First-principles data

| Crystal | Symmetry | Method | Result |
|---|---|---|---|
| CuZr6N4 | Cmcm | r²SCAN | field gradient Vzz (Cu) 2.55 ×10²¹ V/m²; field gradient's asymmetry (Cu) 0.44; quadrupole coupling size (Cu) 13.6 MHz; highest NQR line (Cu) 7.01 MHz |
| Sr$_{2}$Ca$_{2}$In$_{2}$N | I4$_{1}$/amd | r²SCAN | field gradient Vzz (Sr) -17.5 ×10²¹ V/m²; field gradient's asymmetry (Sr) 0.05; quadrupole coupling size (Sr) 129 MHz; highest NQR line (Sr) 21.5 MHz; field gradient Vzz (Ca) -5.15 ×10²¹ V/m²; field gradient's asymmetry (Ca) 0.22 |
| MnPtIrO$_{6}$ | P$\bar{3}$1c | r2SCAN+U | field gradient Vzz (Mn) 1.39 ×10²¹ V/m²; field gradient's asymmetry (Mn) 0.00; quadrupole coupling size (Mn) 11.1 MHz; highest NQR line (Mn) 3.33 MHz; field gradient Vzz (O) -10.2 ×10²¹ V/m²; field gradient's asymmetry (O) 0.39 |
| 1T-RhTe$_{2}$ | - | r2SCAN+rVV10 | field gradient Vzz (Rh) 1.68 ×10²¹ V/m²; field gradient's asymmetry (Rh) 0.00; field gradient Vzz (Te) 3.75 ×10²¹ V/m²; field gradient's asymmetry (Te) 0.00 |
| HfRhAuZn | I-4m2 | r²SCAN | field gradient Vzz (Zn) 0.54 ×10²¹ V/m²; field gradient's asymmetry (Zn) 0.00; quadrupole coupling size (Zn) 1.59 MHz; highest NQR line (Zn) 0.476 MHz |
| Y2Au3Zn | Fmmm | r²SCAN | field gradient Vzz (Zn) 11.5 ×10²¹ V/m²; field gradient's asymmetry (Zn) 0.04; quadrupole coupling size (Zn) 34.0 MHz; highest NQR line (Zn) 10.2 MHz |
| LaNi$_{2}$GaGe | P4/nmm | r²SCAN | field gradient Vzz (La) 5.25 ×10²¹ V/m²; field gradient's asymmetry (La) 0.00; quadrupole coupling size (La) 26.1 MHz; highest NQR line (La) 5.60 MHz; field gradient Vzz (Ga) -2.97 ×10²¹ V/m²; field gradient's asymmetry (Ga) 0.00 |
| CeF2LaS2 | P4mm, tetragonal | r²SCAN | field gradient Vzz (La) 1.57 ×10²¹ V/m²; field gradient's asymmetry (La) 0.40; quadrupole coupling size (La) 7.82 MHz; highest NQR line (La) 1.65 MHz; field gradient Vzz (F) 1.09 ×10²¹ V/m²; field gradient's asymmetry (F) 0.37 |
| Li$_{3}$TeI | P2$_{1}$/m | r2SCAN+rVV10 | field gradient Vzz (Te) -1.56 ×10²¹ V/m²; field gradient's asymmetry (Te) 0.99; field gradient Vzz (I) 4.69 ×10²¹ V/m²; field gradient's asymmetry (I) 0.05; quadrupole coupling size (I) 78.0 MHz; highest NQR line (I) 23.4 MHz |
| LaNi$_{2}$Sb$_{2}$ | C2/m | r²SCAN | field gradient Vzz (La) -5.07 ×10²¹ V/m²; field gradient's asymmetry (La) 0.17; quadrupole coupling size (La) 25.2 MHz; highest NQR line (La) 5.39 MHz; field gradient Vzz (Ni) 1.56 ×10²¹ V/m²; field gradient's asymmetry (Ni) 0.82 |
| Sc2CSb | R-3m | r²SCAN | field gradient Vzz (Sc) 1.05 ×10²¹ V/m²; field gradient's asymmetry (Sc) 0.00; quadrupole coupling size (Sc) 5.60 MHz; highest NQR line (Sc) 1.20 MHz; field gradient Vzz (C) 0.37 ×10²¹ V/m²; field gradient's asymmetry (C) 0.00 |
| CaLa$_{2}$Co | R$\bar{3}$m | r²SCAN | field gradient Vzz (Ca) 0.11 ×10²¹ V/m²; field gradient's asymmetry (Ca) 0.00; quadrupole coupling size (Ca) 0.106 MHz; highest NQR line (Ca) 0.023 MHz; field gradient Vzz (La) -1.08 ×10²¹ V/m²; field gradient's asymmetry (La) 0.00 |
| CaGe$_{5}$Br$_{12}$ | C2/m | r2SCAN+rVV10 | field gradient Vzz (Ca) 0.36 ×10²¹ V/m²; field gradient's asymmetry (Ca) 0.01; quadrupole coupling size (Ca) 0.355 MHz; highest NQR line (Ca) 0.076 MHz |
| YWFe$_{11}$ | Imm2 | r²SCAN | field gradient Vzz (Y) 0.85 ×10²¹ V/m²; field gradient's asymmetry (Y) 0.18; field gradient Vzz (W) -15.0 ×10²¹ V/m²; field gradient's asymmetry (W) 0.84 |
| YBe$_{13}$ | Fm$\bar{3}$c | r²SCAN | field gradient Vzz (Y) 0.00 ×10²¹ V/m² |
| K$_{2}$MgI$_{4}$ | P2$_{1}$/m | r2SCAN+rVV10 | field gradient Vzz (Mg) 0.37 ×10²¹ V/m²; field gradient's asymmetry (Mg) 0.12; quadrupole coupling size (Mg) 1.77 MHz; highest NQR line (Mg) 0.529 MHz |
| La2CuInS5 | Cmc21 | r²SCAN | field gradient Vzz (Cu) 5.97 ×10²¹ V/m²; field gradient's asymmetry (Cu) 0.34; quadrupole coupling size (Cu) 31.8 MHz; highest NQR line (Cu) 16.2 MHz; field gradient Vzz (In) -3.00 ×10²¹ V/m²; field gradient's asymmetry (In) 0.80 |
| YCl$_{3}$·6H$_{2}$O | P2/c | r2SCAN+rVV10 | field gradient Vzz (Y) -4.76 ×10²¹ V/m²; field gradient's asymmetry (Y) 0.91 |
| LaMoRuP$_{2}$ | I$\bar{4}$m2 | r²SCAN | field gradient Vzz (P) -4.19 ×10²¹ V/m²; field gradient's asymmetry (P) 0.90 |
| La$_{6}$PN$_{4}$ | Cmcm | r²SCAN | field gradient Vzz (P) -2.30 ×10²¹ V/m² |
| Cs$_{2}$TlCuBr$_{4}$ | Cmcm | r2SCAN+rVV10 | field gradient Vzz (Cu) 3.16 ×10²¹ V/m²; field gradient's asymmetry (Cu) 0.80; quadrupole coupling size (Cu) 16.8 MHz; highest NQR line (Cu) 9.26 MHz |
| CaPt$_{4}$As$_{6}$ | C2/c | r²SCAN | field gradient Vzz (Ca) -1.44 ×10²¹ V/m²; field gradient's asymmetry (Ca) 0.47; quadrupole coupling size (Ca) 1.42 MHz; highest NQR line (Ca) 0.297 MHz |
| EuAg$_{2}$ | Imma | r²SCAN | field gradient Vzz (Eu) 2.80 ×10²¹ V/m²; field gradient's asymmetry (Eu) 0.86; quadrupole coupling size (Eu) 61.1 MHz; highest NQR line (Eu) 16.5 MHz; field gradient Vzz (Ag) 5.63 ×10²¹ V/m²; field gradient's asymmetry (Ag) 0.29 |
| HgZr2I4 | C2/m | r2SCAN+rVV10 | field gradient Vzz (Zr) -2.35 ×10²¹ V/m²; field gradient's asymmetry (Zr) 0.19; quadrupole coupling size (Zr) 10.0 MHz; highest NQR line (Zr) 2.98 MHz |